First-principles data

Formula; Space group; Case; Theory; Remark; Result
Tl3NbSe4; I-43m; -; HSE06; -; calculated bandgap 2.6 eV
cuprite Cu₂O; -; neutral O vacancy (VO), q = 0; CCSD(T) embedded in RPA+; this method missed its lab check; formation energy with respect to 1/2 O₂ in the gas phase 2.40 eV
monoclinic In₂GaF₅ (indium gallium fluoride); C2/c, No. 15; -; r2SCAN+rVV10 and r2SCAN; -; "electron–LO-phonon coupling constant αe 3.49; electron polaron binding energy Ep 104 meV; polaron effective mass m*p (electron) 1.2 m₀; Fröhlich coupling constant α for holes 6.18; averaged LO-phonon energy ELO 28 meV"
alpha-Ti; -; +0.5% uniaxial strain along [11-20]; MACE-MPA-0 (machine-learned potential); -; lowest zone-center optical phonon frequency (negative if imaginary) 109.8 cm⁻¹